Calculated properties

## GdAlB2O6 (Ibam), temperature: 300
HSE results
remark: without scattering by spins
lattice thermal conductivity along the most conductive direction at 300 K from the Boltzmann transport equation with HSE06: 5.34 W/(m K)
isotopically pure mean κL at 300 K (HSE06, BTE): 4.93 W/(m K)
aa component of the lattice thermal conductivity tensor at 300 K (phonon Boltzmann equation, DFT-HSE06): 5.26 W/(m K)
lattice contribution to the thermal conductivity along b at 300 K (Boltzmann transport, HSE06 hybrid functional): 3.99 W/(m K)
lattice thermal cond. κ_latt ∥ c (T = 300 K, HSE06, Boltzmann eq.): 5.34 W/(m K)

## half-Heusler TiPtSn (F-43m), temperature: 300
HSE results
lattice thermal conductivity along the most conductive direction at 300 K from the Boltzmann transport equation with HSE06: 19.94 W/(m K)
isotopically pure mean κL at 300 K (HSE06, BTE): 20.48 W/(m K)
HSE06-BTE ratio of four-phonon to total scattering for heat-conducting modes at T = 300 K: 4.0 %
Λ50 at 300 K (phonon BTE, HSE06): 138.8 nm
aa component of the lattice thermal conductivity tensor at 300 K (phonon Boltzmann equation, DFT-HSE06): 19.94 W/(m K)
lattice contribution to the thermal conductivity along b at 300 K (Boltzmann transport, HSE06 hybrid functional): 19.94 W/(m K)